compound	symmetry	system	method	result
YZr2	Cmcm, #63	-	r2SCAN	plasma frequency 2.85 eV; rms Fermi velocity 3.00 ×10⁵ m/s; resistivity times mean free path 19.6 ×10⁻¹⁶ Ω m²; lowest plasma frequency 2.47 eV; highest plasma frequency 3.46 eV; resistivity times mean free path along best axis 13.6 ×10⁻¹⁶ Ω m²
C12H8CdI2N2	C2/c	-	r²SCAN+rVV10	volume 13.3 Å³ per atom
Ca3N2	R-3c, #167	at 600 K	r2SCAN	lattice thermal conductivity 3.8 W/(m K); isotopically pure lattice thermal conductivity 3.8 W/(m K); lattice thermal conductivity in 100 nm grains 3.1 W/(m K); lattice thermal diffusivity 1.7 mm²/s; isochoric heat capacity 2.20 MJ/(m³ K); heat capacity weighted anharmonic linewidth percent of frequency 4.4
Ta3GaC2	P6_3/mmc, #194	-	r2SCAN	formation energy -0.64 eV per atom
RuAs3	P-1	-	SevenNet-l3i5 (machine-learned potential)	volume 18.7 Å³ per atom
Sr2HfPtO6	C2/m, #12	+1.5% biaxial strain in the (001) plane	r2SCAN	static dielectric constant 19.9
TlSCN	Pbcm, #57	-	r2SCAN	r2SCAN gap without the coupling 2.29 eV
1T-PtS2	-	+6.75% shear strain between [11-20] and [0001]	optB88-vdW	energy relative to the unstrained cell 6.812 meV/atom; shear stress 1.670 GPa